Simulation summary

Formula  Space group  System  Functional  r2SCAN harmonic phonon heat capacity at 298 K [J/(mol K)]  expt.
orthorhombic tungsten(VI) fluoride (WF6)  -  -  r2SCAN+rVV10, harmonic, at constant volume  137.2  -
PaOs2  C2221, #20  -  r2SCAN, harmonic, at constant volume  72.9  -
Cu2HgSnS4  I-42m  -  r2SCAN, harmonic, at constant volume  184.0  -
MgZnS2  Pmn21, #31  -  r2SCAN+rVV10, harmonic, at constant volume  88.4  -
Nb2CuZn2Al  C2/m, #12  -  r2SCAN, harmonic, at constant volume  137.4  -
rock salt hafnium mononitride (HfN)  Fm-3m, #225  -  r2SCAN, harmonic, at constant volume  39.8  heat capacity = 40.4 J/(mol K)
Ag3CuI4  P-43m, #215  element: Ag  r2SCAN+rVV10, harmonic, at constant volume  196.0  -
Hf4N5  I4/m, #87  -  r2SCAN, harmonic, at constant volume  173.7  -
TiTaC2  I41/amd, #141  -  r2SCAN, harmonic, at constant volume  71.2  -
Ni5CoS8  R-3m, #166  -  r2SCAN, harmonic, at constant volume  301  -
Ba5Ga6O14  Cmc21, #36  -  r2SCAN, harmonic, at constant volume  503  -
MgTiO2  P63/mmc, #194  -  r2SCAN, harmonic, at constant volume  72.4  -